DFT results

At the hybrid DFT (HSE06) level, Rb3Tl2Cl3F2 in #139 shows a theoretical min. direct gap of 5.05 eV, a theoretical E_gap with SO coupling of 4.75 eV and a theoretical min. direct gap (incl. SOC) of 4.88 eV.
At the hybrid DFT (HSE06) level, K2Ni3F8 in C2/m shows a theoretical min. direct gap of 6.04 eV.
According to hybrid DFT (HSE06), BiHfS3Cl in #62 has a theoretical min. direct gap of 2.31 eV.
According to hybrid DFT (HSE06), KUSiO5(OH) in #4 has a theoretical min. direct gap of 4.21 eV, a theoretical E_gap with SO coupling of 3.94 eV and a theoretical min. direct gap (incl. SOC) of 3.94 eV.
According to hybrid DFT (HSE06), C7H14N2O4 in P-1 has a theoretical min. direct gap of 5.99 eV and a theoretical E_gap with SO coupling of 5.98 eV.
According to hybrid DFT (HSE06), TmTaO4 in P2/c (remark: 4f levels left out) has a theoretical min. direct gap of 6.10 eV and a theoretical E_gap with SO coupling of 5.65 eV.
At the r2SCAN0 level, K2HfO3 in Cmc21 shows a theoretical min. direct gap of 5.73 eV and a calculated density of 4.10 g/cc.
At the hybrid DFT (HSE06) level, CsCoCl3·2H2O in #54 shows a theoretical min. direct gap of 4.69 eV.
At the GW (G0W0@r2SCAN) level, Sr2GeO4 in P21/c shows a theoretical min. direct gap of 6.50 eV, a quasiparticle weight at the valence band maximum of 0.78, a Z factor at the conduction band edge of 0.85, a theoretical E_gap with SO coupling of 6.50 eV and a theoretical min. direct gap (incl. SOC) of 6.50 eV.
At the r2SCAN+rVV10 level, Rh2SeSCl2 in #8 shows a theoretical min. direct gap of 1.02 eV.
At the hybrid DFT (HSE06) level, MgCrSi2O6 in #15 shows a theoretical min. direct gap of 3.16 eV.
According to hybrid DFT (HSE06), smithsonite (ZnCO3) in #167 has a theoretical min. direct gap of 6.84 eV.
At the hybrid DFT (HSE06) level, FePaV2O8 in #8 shows a theoretical min. direct gap of 2.00 eV and a theoretical E_gap with SO coupling of 1.86 eV.
According to r2SCAN+rVV10, BaAu2Te2S6 in #2 has a theoretical min. direct gap of 2.12 eV and a theoretical E_gap with SO coupling of 1.87 eV.
According to r2SCAN+U, FrZnCrF6 in Imma has a theoretical min. direct gap of 3.61 eV and a theoretical E_gap with SO coupling of 3.59 eV.
At the hybrid DFT (HSE06) level, Ba3Sr4O7 in #166 shows a theoretical min. direct gap of 4.06 eV, a theoretical E_gap with SO coupling of 4.00 eV, a calculated density of 5.52 g/cc and an energy relative to competing phases of 22 meV atom⁻¹.
At the DFT (r2SCAN) level, Na2TlNpS4 in #10 shows a theoretical min. direct gap of 0.41 eV and a theoretical E_gap with SO coupling of 0.24 eV.
At the DFT (r2SCAN) level, EuSi2O2N2 in #1 shows a theoretical min. direct gap of 0.65 eV.
According to hybrid DFT (HSE06), BaCrUO6 in #5 has a theoretical min. direct gap of 2.57 eV and a theoretical E_gap with SO coupling of 2.38 eV.
According to G0W0@PBE, YCd4O(BO3)3 in #8 (on the r2SCAN structure) has a theoretical min. direct gap of 4.14 eV.
According to hybrid DFT (HSE06), Ba2LuFeO6 in #225 has a theoretical min. direct gap of 2.31 eV.
At the r2SCAN+U level, Sr2PbMnO6 in #14 shows a theoretical min. direct gap of 1.07 eV and a theoretical E_gap with SO coupling of 1.02 eV.
At the hybrid DFT (HSE06) level, Nb3AsP6O24 in #146 shows a theoretical min. direct gap of 3.17 eV and a theoretical E_gap with SO coupling of 3.16 eV.
At the hybrid DFT (HSE06) level, VB4O7 in #63 shows a theoretical min. direct gap of 3.76 eV.